DFT results

RuCoIr$_{2}$Si$_{8}$ [P2/m]
functional: LAK
volume of the conventional unit cell: 175.0 Å³
number of atoms in the cell: 12

MgCdSe$_{2}$ [P-4m2]
functional: r2SCAN meta-GGA
volume of the conventional unit cell: 110.0 Å³
number of formula units Z: 1

KYNb$_{2}$O$_{6}$ [I-42m]
functional: r2SCAN meta-GGA
volume of the conventional unit cell: 251.0 Å³
number of atoms in the cell: 20
volume per atom: 12.55 Å³

HfNb$_{3}$O$_{8}$ [Cmmm]
functional: MACE-MPA-0 (machine-learned potential)
volume of the conventional unit cell (Z = 2): 297.9 Å³
volume per atom: 12.41 Å³

half-Heusler TaFeSb [F-43m]
functional: r2SCAN meta-GGA
volume of the conventional unit cell: 207.2 Å³
number of formula units Z: 4

Pb$_{2}$TiSnO$_{6}$ [Fm-3m]
functional: r²SCAN+rVV10
volume of the conventional unit cell: 509.6 Å³
number of atoms in the cell: 40

BaSrLi4 [Immm]
functional: DFT (PBEsol)
volume of the conventional unit cell: 412.4 Å³
number of formula units Z: 2

MnZnF$_{4}$ [P2$_{1}$/c]
functional: HSE06 hybrid DFT
remark: not the ground state
volume of the conventional unit cell: 150.8 Å³
number of formula units Z: 2
volume per atom: 12.57 Å³

CaSn2O3 [Pnma]
functional: HSE06+D3
volume of the conventional unit cell: 411.8 Å³
number of formula units Z: 4

Cs$_{2}$MnI$_{6}$ [Fm-3m]
functional: SevenNet-l3i5 (machine-learned potential)
volume of the conventional unit cell (Z = 4): 1611 Å³

diamond-cubic Ge [Fd-3m]
functional: DFT (PBE)
volume of the conventional unit cell: 191.7 Å³
number of atoms in the cell: 8

In$_{3}$Ga$_{4}$As$_{7}$ [R3m]
functional: DFT-LDA
volume of the conventional unit cell (hexagonal axes, Z = 3): 1030 Å³

TaNbGa$_{2}$ [Pm]
functional: PET-MAD-S 1.6 (machine-learned potential)
volume of the conventional unit cell: 65.64 Å³
number of formula units Z: 1
volume per atom: 16.41 Å³

Hf$_{3}$TaCN$_{3}$ [Pm-3m]
functional: r²SCAN+SOC
volume of the conventional unit cell (Z = 1): 92.14 Å³

Co3NiAl8 [Pm-3m]
functional: EAM (force field)
volume of the conventional unit cell (Z = 1): 178.5 Å³

CoP$_{3}$ [Im-3]
functional: DFT (PBE)
volume of the conventional unit cell (32 atoms): 460.3 Å³

Ta$_{8}$Rh [I4/mmm]
functional: r2SCAN meta-GGA
volume of the conventional unit cell: 313.9 Å³
number of formula units Z: 2

InSnSb [P3m1]
functional: SevenNet-0 (machine-learned potential)
volume of the conventional unit cell (3 atoms): 91.32 Å³

La$_{2}$Co$_{2}$Pt$_{4}$P$_{3}$ [I4$_{1}$/amd]
functional: DFT (PBE)
volume of the conventional unit cell: 768.7 Å³
number of formula units Z: 4

BiRhLaO6 [No. 149]
functional: r²SCAN+rVV10
volume of the conventional unit cell: 129.0 Å³
number of atoms in the cell: 9
volume per atom: 14.33 Å³

PrMg2Zn4 [I4/mmm]
functional: r2SCAN meta-GGA
volume of the conventional unit cell: 265.3 Å³
number of formula units Z: 2
volume per atom: 18.95 Å³

Pt3AuSn8 [R-3]
functional: PET-MAD-S 1.6 (machine-learned potential)
volume of the conventional unit cell (hexagonal axes, Z = 3): 854.9 Å³

NiZnGa [Amm2]
functional: DFT-LDA
volume of the conventional unit cell (12 atoms): 169.6 Å³

ordered Ag$_{2}$ZnSiSe$_{0.5}$S$_{0.5}$Te$_{3}$ [P1]
functional: DFT (PBEsol)
volume of the conventional unit cell (16 atoms): 434.1 Å³
volume per atom: 27.13 Å³

Hf$_{5}$Hg [P4/mmm]
functional: DFT (PBEsol)
volume of the conventional unit cell (Z = 1): 127.1 Å³
volume per atom: 21.19 Å³

La$_{3}$Sb$_{2}$Te$_{3}$ [P6$_{3}$/mcm]
functional: DFT (PBE)
volume of the conventional unit cell (16 atoms): 519.4 Å³
volume per atom: 32.46 Å³

Li$_{4}$Hf$_{2}$TiS$_{6}$ [P2$_{1}$/m]
functional: r2SCAN meta-GGA
volume of the conventional unit cell (Z = 2): 428.7 Å³
volume per atom: 16.49 Å³

W2S3 [P21/m]
functional: DFT (PBEsol)
volume of the conventional unit cell (10 atoms): 159.6 Å³
volume per atom: 15.96 Å³

Sb8O(NO3)(PO4)7 [Cm]
functional: rev-vdW-DF2
volume of the conventional unit cell (96 atoms): 1320 Å³

Ho$_{3}$Al$_{2}$ [P4$_{2}$/mnm]
functional: r2SCAN meta-GGA
volume of the conventional unit cell: 504.4 Å³
number of atoms in the cell: 20
volume per atom: 25.22 Å³

Cd$_{2}$HgS$_{3}$ [Cmc2$_{1}$]
functional: r2SCAN meta-GGA
volume of the conventional unit cell (Z = 4): 616.9 Å³

Cs2Rb3UO6 [C2/m]
functional: r2SCAN meta-GGA
volume of the conventional unit cell (Z = 2): 538.6 Å³